BeCdZn2S4 (Amm2) by DFT (r2SCAN) => V/N 19.6 Å^3/atom
Sr2ZnAl3 (Cm) by DFT (r2SCAN) => g(E_F) 0.37 per eV per atom
C5H18B9N (P-1) by r2SCAN+rVV10 => energy above the convex hull 200 meV atom⁻¹, crystal binding energy relative to isolated atoms 4.38 eV atom⁻¹, density 1.11 g/cc
ScRh4Sn2 (R-3m) by DFT (r2SCAN) => g(E_F) 0.27 per eV per atom
AuInTe (P3m1) by r2SCAN+rVV10 => reflectivity at 450 nm 67 %, reflectivity at 550 nm 57 %, reflectivity at 633 nm 58 %, reflectivity at 650 nm 59 %
LaCo3Zn2 (P6/mmm) by DFT (r2SCAN) => mean net atomic charge of La from Bader analysis 1.42 e, mean net atomic charge of Co from Bader analysis -0.32 e, mean net atomic charge of Zn from Bader analysis -0.23 e
Rb2NaAlF6 (P-3m1) by DFT (r2SCAN) => formation energy -3.38 eV atom⁻¹
TaNb2Si6 (C222) by PET-OMAD-S (machine-learned potential) => Voigt–Reuss–Hill shear modulus 121.3 GPa, Hill Young's modulus E_H 293.0 GPa, maximum phonon frequency at Γ (simulation cell) 384.0 cm⁻¹, isotropic Poisson ratio (VRH) 0.208, aggregate compressional wave velocity V_P 6.917 km s⁻¹, transverse elastic wave velocity in the polycrystal 4.201 km s⁻¹
Ni(111) on ZrN(001) (rock salt structure) by r2SCAN+rVV10 => interfacial work of separation 3.18 J/m², W_ad (capped at 2γ_metal) 3.18 J/m², equilibrium wetting angle θ_eq 73 deg, equilibrium interface separation d_eq 2.26 Å
VSb2 (I4/mcm), in the FeSb2 lattice by hybrid DFT (HSE06) (remark: without LO-TO splitting) => ω_max(Γ) 214 cm⁻¹
K2NiF4-type Sr2SnO4 (I4/mmm), conduction electrons by HSE06 + spin-orbit coupling => thermoelectric power (TEP) at 300 K with doping of 1e+18 per cubic centimetre -360 uV/K, thermoelectric power (TEP) at 300 K with doping of 1e+19 per cubic centimetre -174 uV/K, thermoelectric power (TEP) at 300 K with doping of 1e+20 per cubic centimetre -50 uV/K
ZrNiAl-type TbPdAl by DFT (r2SCAN) (remark: metallic, and in good metals electrons carry most of the heat) => electronic thermal conductivity from the Wiedemann–Franz law at 300 K 19 W m⁻¹ K⁻¹, Pugh's ratio B/G 2.88, longitudinal sound velocity 4.26 km s⁻¹, transverse sound velocity 2.08 km s⁻¹, mean sound speed 2.33 km s⁻¹, Debye temperature T_D 257 K, minimal lattice thermal conductivity (k_min) 0.64 W m⁻¹ K⁻¹